Calculated properties

- PtSeSO8 (#8): PET-OMat-S+D3(BJ) (machine-learned potential) unit cell volume (Z = 2) 309.8 Å³
- Cr3P (#223): DFT (PBE) cell volume V (Z = 2) 88.56 Å³
- Tl2CrO2F (#164): PBE+U cell volume (Z = 2) 186.0 Å³, volume per atom 15.50 Å³
- Li2HfMoO6 (#146): PET-OMat-S (machine-learned potential) cell volume (hexagonal axes, Z = 3) 325.6 Å³
- SiS2 (Pna21): BLYP cell volume 297.2 Å³, number of atoms in the cell 12
- KNa2GaH6 (Fm-3m): r2SCAN+D3(BJ) volume of the conventional unit cell 557.5 Å³, number of atoms in the cell 40
- Ba3Al2Te6 (#15): r2SCAN+rVV10 unit-cell volume 1622 Å³, number of formula units Z 4
- Cs2YbCl4 (#139): r2SCAN+rVV10 unit cell volume (Z = 2) 485.8 Å³, volume per atom 34.70 Å³
- Pd3Co2 (#65): r2SCAN meta-GGA cell volume (Z = 2) 135.3 Å³, volume per atom 13.53 Å³
- V2Ir3Si (#123): r2SCAN meta-GGA volume of the conventional unit cell 80.48 Å³, number of atoms in the cell 6
- Mg8Pt2Bi3 (#65): r2SCAN meta-GGA cell volume 609.7 Å³, number of atoms in the cell 26, volume per atom 23.45 Å³
- NaCeSe2 (#166): MACE-MPA-0+D3(BJ) (machine-learned potential) cell volume V (hexagonal axes, Z = 3) 316.0 Å³
- Cu3Te2 (#164): HISS unit cell volume 99.46 Å³, number of formula units Z 1, volume per atom 19.89 Å³
- CaFeIrSi2 (#119): r2SCAN meta-GGA cell volume V (Z = 2) 162.5 Å³
- Pd12AlBi3 (#123): r2SCAN meta-GGA cell volume V 264.6 Å³, number of atoms in the cell 16
- indium trifluoride (InF3) (#167): r2SCAN+rVV10 volume of the unit cell (hexagonal axes) 335.0 Å³, number of atoms in the cell 24